Calculated properties

* cesium gold bromide Cs$_{2}$AuBr (space group P4/mmm, No. 123): G0W0 from r²SCAN (with r²SCAN's spin-orbit coupling added) calculated least direct gap by G0W0 with spin-orbit coupling 4.26 eV, calculated excess of the least direct gap over the band gap by G0W0 with spin-orbit coupling 0.23 eV
* yttrium bismuth vanadium oxide YBiV$_{2}$O$_{8}$ (space group I-4, No. 82): G0W0 from r²SCAN (with r²SCAN's spin-orbit coupling added) calculated least direct gap by G0W0 with spin-orbit coupling 3.88 eV, calculated excess of the least direct gap over the band gap by G0W0 with spin-orbit coupling 0.03 eV
* strontium mercury oxide SrHgO$_{2}$ (space group R-3m, No. 166): G0W0 from r²SCAN (with r²SCAN's spin-orbit coupling added) calculated least direct gap by G0W0 with spin-orbit coupling 4.82 eV, calculated excess of the least direct gap over the band gap by G0W0 with spin-orbit coupling 0.24 eV
* α-As2Te3 (space group C2/m): G0W0 from r²SCAN (with r²SCAN's spin-orbit coupling added) calculated least direct gap by G0W0 with spin-orbit coupling 0.70 eV, calculated excess of the least direct gap over the band gap by G0W0 with spin-orbit coupling 0.03 eV
* CsSiTe3 (space group Cc): G0W0 from r²SCAN (with r²SCAN's spin-orbit coupling added) calculated least direct gap by G0W0 with spin-orbit coupling 2.09 eV, calculated excess of the least direct gap over the band gap by G0W0 with spin-orbit coupling 0.00 eV
* Cs2LuAuBr6 (space group Fm-3m): G0W0 from r²SCAN (with r²SCAN's spin-orbit coupling added) calculated least direct gap by G0W0 with spin-orbit coupling 3.72 eV, calculated excess of the least direct gap over the band gap by G0W0 with spin-orbit coupling 0.47 eV
* Zn$_{2}$GaO$_{2}$(BO$_{3}$) (space group Pbam, No. 55): G0W0 from r²SCAN (with r²SCAN's spin-orbit coupling added) calculated least direct gap by G0W0 with spin-orbit coupling 5.20 eV, calculated excess of the least direct gap over the band gap by G0W0 with spin-orbit coupling 0.08 eV
* Cs2P2Se6 (space group Immm): G0W0 from r²SCAN (with r²SCAN's spin-orbit coupling added) calculated least direct gap by G0W0 with spin-orbit coupling 2.48 eV, calculated excess of the least direct gap over the band gap by G0W0 with spin-orbit coupling 0.00 eV
* cesium bismuth oxide CsBiO$_{2}$ (space group C2/c, No. 15): G0W0 from r²SCAN (with r²SCAN's spin-orbit coupling added) calculated least direct gap by G0W0 with spin-orbit coupling 3.98 eV, calculated excess of the least direct gap over the band gap by G0W0 with spin-orbit coupling 0.01 eV
* CaMgSi (calcium magnesium silicide) (space group Pnma, No. 62): G0W0 from r²SCAN (without spin-orbit coupling, for such light atoms) calculated least direct gap by G0W0 with spin-orbit coupling 0.57 eV, calculated excess of the least direct gap over the band gap by G0W0 with spin-orbit coupling 0.07 eV
* rubidium barium indium iodide RbBaInI$_{4}$ (space group I2$_{1}$2$_{1}$2$_{1}$, No. 24): G0W0 from r²SCAN (with r²SCAN's spin-orbit coupling added) calculated least direct gap by G0W0 with spin-orbit coupling 4.73 eV, calculated excess of the least direct gap over the band gap by G0W0 with spin-orbit coupling 0.27 eV
* NaAgF4 (space group C2/m): G0W0 from r²SCAN (with r²SCAN's spin-orbit coupling added) calculated least direct gap by G0W0 with spin-orbit coupling 5.20 eV, calculated excess of the least direct gap over the band gap by G0W0 with spin-orbit coupling 0.12 eV
* BiPO4 (space group P21/m): G0W0 from r²SCAN (with r²SCAN's spin-orbit coupling added) calculated least direct gap by G0W0 with spin-orbit coupling 5.65 eV, calculated excess of the least direct gap over the band gap by G0W0 with spin-orbit coupling 0.16 eV